DFT results

r2SCAN meta-GGA predicts that SrBaGe2 [Pmc21] has a colour CIELAB (L*) of 71, a colour CIELAB (a*) of 4, a colour CIELAB (b*) of -3 and a colour CIELAB (C*) of 5.
r²SCAN+rVV10 predicts that Pb3RaSe4 [Cmmm] has a mean Bader charge (Ra) of 1.44 e, a mean Bader charge (Pb) of 0.95 e and a mean Bader charge (Se) of -1.07 e.